Within RPA, Ru2TiSi [Fm-3m] (on the r2SCAN structure) (remark: from hcp Ti) is found to have a ΔHf of -0.89 eV/atom.
In the lab, VN (B1, Fm-3m) shows a formation enthalpy of -217.3 kJ/mol. Within GGA-PBEsol, WC-type VN [P-6m2] is found to have a ΔHf of -1.38 eV/atom.
Within vdW-DF2, AlCuNiTi [P-3m1, no. 164] (remark: doubtful: it includes the strain energy of another functional's geometry) is found to have a ΔHf of -0.36 eV/atom.
Within r²SCAN, LiSr2PtN2 [Pmmm] is found to have a ΔHf of -0.73 eV/atom.
Pt3W [P-3m1, no. 164] was studied in r²SCAN, where its ΔHf equals -0.16 eV/atom.
Pt4Zr2HfAs4 [I-42m, no. 121] was studied in HSE06, where its ΔHf equals -1.02 eV/atom.
Within HSE06, ZrHfPb2O6 [P4/mmm, no. 123] (remark: doubtful: it includes the strain energy of another functional's geometry) is found to have a ΔHf of -2.58 eV/atom.
In2Ni4N [I4_1/amd, no. 141] was studied in r²SCAN, where its ΔHf equals -0.09 eV/atom.
Cd3Mg2Se5 [I-4m2, no. 119] was studied in r2SCAN+rVV10, where its ΔHf equals -1.01 eV/atom.
Within r2SCAN+U, FeBeF5 [Pnma, no. 62] is found to have a ΔHf of -2.99 eV/atom.
Zr2AlSe2 [I4/mmm, no. 139] was studied in r2SCAN+rVV10, where its ΔHf equals -0.98 eV/atom.
Ta5Ru [C2/m] was studied in GGA-PBEsol, where its ΔHf equals -0.19 eV/atom.
Within r2SCAN+rVV10, La2CsCl8 [Cmmm, no. 65] is found to have a ΔHf of -2.51 eV/atom.
Within r2SCAN+rVV10, CsBBr4 [Cmcm, no. 63] is found to have a ΔHf of -1.06 eV/atom.
Within HSE06, Nb3TiO6 [R-3, no. 148] is found to have a ΔHf of -2.69 eV/atom.
NaGeSb [R3m, no. 160] was studied in GGA-PBEsol, where its ΔHf equals -0.18 eV/atom.
GaRhZrMg [F-43m, no. 216] was studied in r²SCAN, where its ΔHf equals -0.60 eV/atom.
Bi2TeS2 [Pnma, no. 62] was studied in r2SCAN+rVV10, where its ΔHf equals -0.34 eV/atom.
Within HSE06, CuIn2GeO5 [P3m1, no. 156] (remark: doubtful: it includes the strain energy of another functional's geometry) is found to have a ΔHf of -0.94 eV/atom.
LiSrSb [P6_3/mmc, no. 194] was studied in optPBE-vdW, where its ΔHf equals -1.01 eV/atom.
Bi5Hf4Sb3 [Fmm2, no. 42] was studied in r²SCAN, where its ΔHf equals -0.19 eV/atom.
C8H24AsInSi2 [P-1, no. 2] was studied in r2SCAN+rVV10, where its ΔHf equals -0.19 eV/atom.
Within r²SCAN, TlLa2InO6 [P21/c] is found to have a ΔHf of -2.51 eV/atom.
BaPdAl [Pbcm] was studied in r²SCAN, where its ΔHf equals -0.61 eV/atom.